Calculated properties

Within SOGGA11-X, VSeBr (P21/m, #11) (remark: another spin order may be lower) is found to have a magnetic moment per formula unit of 2.00 μB.
InF3·3H2O (Pc, #7) was studied in r²SCAN+rVV10, where its magnetic moment per formula unit equals 0.00 μB.
Within PBE+U, AgCoTi2F11 (C2/m) (remark: another spin order may be lower) is found to have a magnetic moment per formula unit of 3.0 μB.
Within r²SCAN+rVV10, Rb2Te3 (Pnma) is found to have a magnetic moment per formula unit of 0.00 μB.
HfSiAs (P4/nmm, #129) was studied in r2SCAN meta-GGA, where its magnetic moment per formula unit equals 0.00 μB.
Within r²SCAN+rVV10, PaO2F (P-3m1, #164) is found to have a magnetic moment per formula unit of 0.00 μB.
Within r2SCAN meta-GGA, VNb2C2 (C2/m, #12) is found to have a magnetic moment per formula unit of 0.00 μB.
Within r²SCAN+rVV10, Hf7Rh8Hg3Cd2 (P4/mmm) is found to have a magnetic moment per formula unit of 0.00 μB.
Mn2LaC2 (Fddd, #70) was studied in r2SCAN meta-GGA, where its magnetic moment per formula unit equals 0.00 μB.
Within r2SCAN meta-GGA, Hf2CoCaN4 (Cmcm, #63) is found to have a magnetic moment per formula unit of 0.00 μB.
Within r²SCAN+rVV10, NiSc2Si (Amm2, #38) is found to have a magnetic moment per formula unit of 0.00 μB.
Within r²SCAN+rVV10, PtK2Se2 (Immm, #71) is found to have a magnetic moment per formula unit of 0.00 μB.
Bi2Ba2Te (Fmmm, #69) was studied in GGA-PBE, where its magnetic moment per formula unit equals 0.00 μB.
PtZr (Pmma, #51) was studied in r²SCAN+rVV10, where its magnetic moment per formula unit equals 0.00 μB.
Mn4KO8 (C2/m, #12) was studied in r²SCAN+U (remark: the magnetic order is undecided), where its magnetic moment per formula unit equals 5.00 μB.
ZnIrOsV (F-43m, #216) was studied in GGA-PBE, where its magnetic moment per formula unit equals 0.00 μB.
K6TeS2 (Immm) was studied in HSE06 hybrid DFT, where its magnetic moment per formula unit equals 0.00 μB.
Within r2SCAN meta-GGA, Pd3Fe (Pmmn, #59) is found to have a magnetic moment per formula unit of 4.2 μB.
Within r2SCAN meta-GGA, SnCo2Zn11Cd4S18 (P3m1, #156) is found to have a magnetic moment per formula unit of 0.00 μB.
MgCrF6 (R-3) was studied in DFT-LDA, where its magnetic moment per formula unit equals 2.0 μB.
Ga2Ge2O7 (P21/c, #14) was studied in HSE06 hybrid DFT, where its magnetic moment per formula unit equals 0.00 μB.
CsAc2Ag5Au (P-6m2) was studied in r2SCAN meta-GGA, where its magnetic moment per formula unit equals 0.00 μB.
Within optB88-vdW, Fe2P-type Pd2Ge is found to have a magnetic moment per formula unit of 0.00 μB.
Within r2SCAN meta-GGA, IrRh2Ni2 (R-3m, #166) is found to have a magnetic moment per formula unit of 0.00 μB.